orthorhombic SmGa (Cmcm, no. 63) | DFT-r2SCAN | free-carrier plasma frequency 2.97 eV | rms Fermi velocity ⟨v_F²⟩^(1/2) 3.53 ×10⁵ m/s | λ × ρ0 20.9 ×10⁻¹⁶ Ω m² | smallest principal plasma frequency 2.50 eV | largest principal plasma frequency 3.55 eV | ρ × λ (best axis) 14.6 ×10⁻¹⁶ Ω m²
tetragonal CuAlGeS4 (I-4, no. 82), V_Al center, in the growth environment that most promotes this defect | r2SCAN with HSE06 band edges | formation energy for EF in the middle of the band gap 2.28 eV
cubic CdZn3S4 (P-43m, no. 215), electrons in the conduction band | HSE06 + spin-orbit coupling | thermopower S with 1e+18 carriers/cm³ at 900 K -430 μV/K | thermopower S with 1e+19 carriers/cm³ at 900 K -238 μV/K | thermopower S with 1e+20 carriers/cm³ at 900 K -87 μV/K
Li8Pb3 (R-3m) | DFT-r2SCAN | reflectivity at 450 nm 48 % | reflectivity at 550 nm 30 % | reflectivity at 633 nm 42 % | reflectivity at 650 nm 43 %